First-principles data

trigonal TlGeH (space group No. 164); r2SCAN+rVV10; net moment 0.00 μB/formula unit
LiGdF4 (space group I41/a); vdW-DF2 (remark: in its own antiferromagnetic order); magnetic moment 0.00 μB per formula unit
monoclinic NbTaO4 (space group No. 4); r2SCAN; total spin moment 0.00 μB per formula unit
IrCo6Ni5 (space group Immm); PBEsol (remark: another spin order may be lower); total spin moment per formula unit 13.67 μB